First-principles data

Within r2SCAN shifted to the HSE06 gap + SOC, AgBiS₂ (silver bismuth sulphide) [R3̄m] is found to have a refractive index at 589 nm (E ⊥ c) of 5.00 and a refractive index along the c axis at 589 nm of 5.33.
Within r2SCAN+U+rVV10, Mn(HF₂)F₃ [C2/c] is found to have a me* of 2.40 mₑ.
Within r2SCAN, W₃Pt [Pm3̄n] is found to have an average DOS within approximately ±0.2 eV of the Fermi level of 0.874 states/eV per atom.
Sr₄ZnFe₃O₁₂ [Im3̄m] was studied in r2SCAN+U, where its ωp equals 2.73 eV, its square root of the mean-square Fermi velocity equals 3.42 ×10⁵ m/s, its ρ·λ equals 27.4 ×10⁻¹⁶ Ω m² and its spin polarization of the current equals 58 %.
Within HSE06 + SOC, holes in AgAlTeS [Cc] is found to have a maximum PF/τ at 300 K of 18 ×10¹⁰ W/(m K² s), a maximum PF/τ at 600 K of 29 ×10¹⁰ W/(m K² s) and a maximum PF/τ at 900 K of 32 ×10¹⁰ W/(m K² s).
orthorhombic PrFeO₃ was studied in r2SCAN, where its mean Fe spin magnetic moment including the spin polarization it induces equals 4.71 Bohr magnetons.
Within PET-OMat-S (machine-learned potential), Sc2Se3 [Immm] (remark: without LO-TO splitting) is found to have an ω_max(Γ) of 267 cm-1.
Within r2SCAN, Ni3In2S2 [R-3m] is found to have a Vzz(Ni) of 3.10 ×10²¹ V/m², an EFG asymmetry parameter η at the Ni site of 0.20, a size of the Ni NMR quadrupolar coupling CQ of 12.1 MHz, a highest zero-field quadrupole resonance frequency of the Ni nuclei of 6.11 MHz, a Vzz(S) of -2.85 ×10²¹ V/m² and an EFG asymmetry parameter η at the S site of 0.00.
Baᵢ in Ba₃HfF₁₀ [Cmcm] was studied in r2SCAN with HSE06 band edges (remark: further charges may be stable), where its 300 K emission peak width (FWHM) for capture of a VBM hole by the +1 charge state equals 0.63 eV.
Within r2SCAN, Am4S7 [P-42m] is found to have a bulk resistivity times mean free path along the axis where the product is largest of 63.2 ×10⁻¹⁶ Ω m² and a spin polarization of the current of -51 %.
Within r2SCAN+rVV10, Cmcm NiB(110) on P4/nmm WO3(001) (remark: this method failed a lab check: work of separation) is found to have an ideal work of separation of 1.13 J/m2.
Within DD-r2SCANH with spin-orbit coupling, AgIn2AsSe2 [Cc] is found to have a calculated band-gap energy of 0.59 eV.
Within r2SCAN+rVV10, Sn2AsSe [R-3m] is found to have a bulk modulus B0 of 65 GPa.
SnP₂Se₆ [R3] was studied in r2SCAN+rVV10 and r2SCAN, where its Fröhlich coupling constant α for electrons equals 0.489, its electron-polaron binding energy Eb equals 10 meV, its electron polaron effective mass equals 0.27 mₑ, its Fröhlich α (holes) equals 0.982, its hole polaron stabilization energy equals 20 meV and its hole polaron effective mass equals 1.1 mₑ.
Within r2SCAN, Ca₂Fe₅B₄ [Fmmm] is found to have an optical reflectivity R at 450 nm of 41 %, an optical reflectivity R at 550 nm of 44 %, an optical reflectivity R at 633 nm of 44 % and an optical reflectivity R at 650 nm of 44 %.
Hᵢ in ordered In₀.₈₇₅Ga₀.₁₂₅P [F4̄3m] was studied in DD-RSH-CAM, where its trap level Et − Ev (1+/1-) equals 1.33 eV and its trap depth Ec − Et (1+/1-) equals 0.13 eV.
Within LDA, MnAg3Se4 [I-42m] (spins ferromagnetic) is found to have a net magnetization of 0.27 Bohr magnetons per atom.
Within r2SCAN+U, MnSnGeO₆ [P4₂nm] is found to have a pressure derivative of the band gap of 35.5 meV/GPa, a calculated band-gap deformation potential dE_g/d ln V of -8.11 eV, a calculated direct-gap volume deformation potential aV of -8.29 eV, a volume scaling exponent of the magnetic moment of 0.55 and a modulus of hydrostatic compression of 228 GPa.
CsNa2I3 [Immm] was studied in r2SCAN+rVV10, where its shortest Na–I bond length equals 3.08 angstrom and its shortest Cs–I bond length equals 3.93 angstrom.
Within r2SCAN+rVV10, RuBrF3 [Cmmm] is found to have a me* of 11.00 mₑ.
Within r2SCAN, Na₂Mg₂WO₆ [C2/m] is found to have a me* of 2.20 mₑ.
Within r2SCAN+U, Nb3W(PO4)6 [R3] is found to have an elastic stiffness constant C11 of 131 GPa, an elastic stiffness constant C12 of 34.9 GPa, an elastic stiffness constant C13 of 48.2 GPa, an elastic stiffness constant C33 of 68.0 GPa, an elastic stiffness constant C44 of 52.9 GPa and an elastic stiffness constant C14 of -13.5 GPa.
Within r2SCAN, for the best-conducting or the mean polarisation, La₃Ag₂Tl [P3̄m1] (remark: above a zero of ε1 at 3.89 eV that is too damped to count) is found to have an energy of the lowest-lying plasmon mode for the most conducting or the mean polarization of 10.88 eV.
CaMg₂TeO₆ [R3] was studied in r2SCAN (remark: without LO-TO splitting), where its ω_max(Γ) equals 717 cm-1.
clinopyroxene CaZnGe₂O₆ [C2/c] was studied in r2SCAN, where its pressure derivative of the band gap equals 11.6 meV/GPa, its calculated band-gap deformation potential dE_g/d ln V equals -1.21 eV, its calculated direct-gap volume deformation potential aV equals -1.90 eV and its modulus of hydrostatic compression equals 104 GPa.
In vacancy in wolframite InTaO4 [P2/c] was studied in r2SCAN with HSE06 band edges (remark: further charges may be stable), where its E_ZPL (electron capture, initial charge +1) equals 3.65 eV, its lattice reorganization energy λ (e⁻ capture, initial q = +1) equals 1.74 eV, its peak emission energy Eem for electron capture at charge +1 (if radiative) equals 1.91 eV and its FWHM at 300 K of the luminescence from electron capture by a centre of charge +1 equals 0.87 eV.
Within r2SCAN, NaLi₂PSe₄ [I4̄2m] is found to have an average volume per atom of 23.4 Å³ per atom.
Within HSE06 + SOC, Ba₂GeTe₂S₂ [P2₁/m] is found to have a Seebeck coefficient along the most conductive principal axis at 900 K without doping of -718 μV K⁻¹, an intrinsic S at T = 900 K along the principal axis with the second-largest σ of 533 μV K⁻¹ and a thermoelectric power of the undoped crystal along its least conducting principal axis at 900 K of 112 μV K⁻¹.
Within r2SCAN + SOC, Cs₂BeBr₄ [P2₁/m] is found to have a magnitude of the valence-band spin splitting of 0.00 meV, a linear-in-k valence-band spin-splitting parameter of 0.00 eV Å, a spin splitting of the conduction band of 0.00 meV and a conduction-band spin-splitting constant α of 0.00 eV Å.
BaCoUS3 [Cmcm] was studied in r2SCAN, where its shortest Co–S bond length equals 2.32 angstrom, its shortest U–S bond length equals 2.71 angstrom and its shortest Ba–S bond length equals 3.16 angstrom.
Zn₃BeO₄ [I4̄2m] was studied in HSE06, where its calculated direct band gap equals 3.39 eV and its calculated SOC-corrected band gap equals 3.37 eV.
KAgPuBr₅ [C2/c] was studied in r2SCAN+rVV10, where its magnitude of the spin contribution to the plutonium magnetic moment in the presence of SOC equals 4.64 Bohr magnetons and its net spin moment with SOC equals 4.86 μB per formula unit.